First-principles data

Calculations on ferroelectric BaAl2O4 (wavelength: 193, thickness: 2000, diameter: 50, bias: 3, gap: HSE06, bands: semilocal) with a photodiode's simulation (drift-diffusion, with HSE06's gap and AMSET on r2SCAN's bands) (remark: without piezoelectric scattering) yield a photodiode 3 dB bandwidth of 0.06 GHz, a bandwidth × quantum efficiency of 0.02 GHz and a saturation current density J_sat of 16.1 A/cm².

Calculations on Ca2ScIn2GaO8 (Pmc2_1, orthorhombic) (wavelength: 193, thickness: 2000, diameter: 80, bias: 5, gap: HSE06, bands: semilocal) with a photodiode's simulation (drift-diffusion, with HSE06's gap and AMSET on r2SCAN's bands) yield a photodiode 3 dB bandwidth of 6.18 GHz, a photodiode quantum efficiency (QE) at 193 nm of 100 %, a bandwidth × quantum efficiency of 6.18 GHz and a saturation current density J_sat of 771.6 A/cm².

Calculations on RbNbS2 (rubidium niobium sulfide) (P6_3/mmc, hexagonal) (wavelength: 850, thickness: 1500, diameter: 20, bias: 2, gap: HSE06, bands: hse06) with a photodiode's simulation (drift-diffusion, with HSE06's gap and carriers and r2SCAN+rVV10's spectrum) yield a photodiode 3 dB bandwidth of 5.59 GHz, a photodiode quantum efficiency (QE) at 850 nm of 100 %, a bandwidth × quantum efficiency of 5.59 GHz and a saturation current density J_sat of 320.5 A/cm².

With a photodiode's simulation (drift-diffusion, with HSE06's gap and AMSET on r2SCAN's bands), we obtain for NaZnAs (sodium zinc arsenide) (P4/nmm, tetragonal) a photodiode 3 dB bandwidth of 4.65 GHz, a bandwidth × quantum efficiency of 4.65 GHz, a saturation current density J_sat of 380.4 A/cm² and a photodiode quantum efficiency (QE) at 193 nm of 100 %.